{"formula": "CaRhAs", "sg": "#187", "xc": "SevenNet-l3i5 (machine-learned potential)", "lowest optical phonon at the zone centre (negative if imaginary) [cm⁻¹]": 91.53}
{"formula": "RuBi4", "sg": "P4/nbm", "xc": "r2SCAN+rVV10", "permittivity at 633 nm (ε1)": 6.7, "permittivity at 633 nm (ε2)": 28}
{"formula": "B5PAs2Sb2", "sg": "#44", "case": "neutral Sb vacancy defect (site 1 of 2), 50-atom cell", "xc": "HSE06 hybrid DFT", "calculated widest gap near the Fermi level [eV]": 0.745, "calculated gap between filled and empty levels [eV]": 0.000}
{"formula": "LaScPtPdZn4", "sg": "#38", "xc": "DFT (PBEsol)", "density of states within about 0.2 eV of the Fermi level [states/eV per atom]": 0.583}
{"formula": "Na2SnZrSeS3", "sg": "#6", "xc": "r2SCAN meta-GGA", "energy of formation [eV per atom]": -1.3}
{"formula": "HfTiRhIr", "sg": "#216", "xc": "r2SCAN meta-GGA", "states at the Fermi level [per eV per atom]": 1.06}
{"formula": "Ca2Ir2Si", "sg": "C2/c", "case": "electrons", "xc": "HSE06 + SOC", "Seebeck coefficient at 600 K (doping 1e+18 per cm³) [μV/K]": -8, "Seebeck coefficient at 600 K (doping 1e+19 per cm³) [μV/K]": -8, "Seebeck coefficient at 600 K (doping 1e+20 per cm³) [μV/K]": -8, "Seebeck coefficient at 600 K (doping 1e+21 per cm³) [μV/K]": -4}
{"formula": "HgVO3", "sg": "P-1", "xc": "HSE06 hybrid DFT", "calculated least direct gap [eV]": 3.04}
{"formula": "CaMnTi2N4", "sg": "Cmcm", "xc": "r2SCAN meta-GGA", "states at the Fermi level per eV per atom of its element (Ca 3d)": 0.14, "states at the Fermi level per eV per atom of its element (Mn 3d)": 0.99, "states at the Fermi level per eV per atom of its element (Ti 3d)": 0.43, "states at the Fermi level per eV per atom of its element (N 2p)": 0.17}
{"formula": "Pd7BiTe2", "sg": "I4/mmm", "case": "(100) surface, 8.7 Å film", "xc": "r2SCAN+SOC", "remark": "doubtful: it includes the strain energy of another functional's geometry", "surface energy [J/m²]": 0.4}
{"formula": "Ta4AlB", "sg": "P4/mcc", "xc": "r2SCAN meta-GGA", "states at the Fermi level per eV per atom of its element (Ta 5d)": 0.57, "states at the Fermi level per eV per atom of its element (Al 3p)": 0.12, "states at the Fermi level per eV per atom of its element (B 2p)": 0.097}
{"formula": "Gd3Ga5O12 garnet", "xc": "r2SCAN meta-GGA", "mean electron mass [electron masses]": 0.35}
{"formula": "TiTaRh", "sg": "#12", "xc": "r2SCAN meta-GGA", "electrons per atom (filled shells, Ti 3d)": 2.8, "band centre from the Fermi level (filled shells, Ti 3d) [eV]": -2.11, "electrons per atom (filled shells, Ta 5d)": 4.0, "band centre from the Fermi level (filled shells, Ta 5d) [eV]": -2.78, "electrons per atom (filled shells, Rh 4d)": 8.3, "band centre from the Fermi level (filled shells, Rh 4d) [eV]": -3.64}
{"formula": "Ba2CuUO6", "sg": "#139", "xc": "r2SCAN+U", "Neel temperature [K]": 3.8, "mean field temperature [K]": 6.8, "Curie Weiss temperature [K]": 2.7, "magnon bandwidth [meV]": 6.0, "fastest magnon speed [km/s]": 1.6}
{"formula": "PuMg2As2", "sg": "#164", "xc": "r2SCAN meta-GGA", "volume [Å³ per atom]": 23}
{"formula": "M-NdTaO4", "xc": "r2SCAN meta-GGA", "remark": "4f levels left out", "gap slope with pressure [meV/GPa]": -2.3, "calculated gap slope with log volume [eV]": 0.33, "calculated least direct gap slope with log volume [eV]": 0.81, "hydrostatic bulk modulus [GPa]": 146}